DFT results

A dilute Cr impurity in V2AlC MAX phase (P63/mmc, No. 194) was studied in r²SCAN (remark: it replaces V; with a chemical potential of -0.86 eV for the replaced atom), where its enthalpy of solution from the pure element equals 0.13 eV.
Within r2SCAN+rVV10, a dilute S impurity in antiperovskite Ba3SnO (remark: it replaces O; with a chemical potential of -6.01 eV for the replaced atom) is found to have an enthalpy of solution from the pure element of -3.78 eV.
A dilute Si impurity in Mg2NiRh5B2 (magnesium nickel rhodium boride) (P4/mbm, No. 127) was studied in r²SCAN (remark: it replaces Ni; with a chemical potential of -0.33 eV for the replaced atom), where its enthalpy of solution from the pure element equals -3.39 eV.
A dilute Sc impurity in intermetallic Mg17Al12 (I-43m, No. 217) was studied in r²SCAN (remark: it replaces Mg; with a chemical potential of -0.03 eV for the replaced atom), where its enthalpy of solution from the pure element equals -1.39 eV.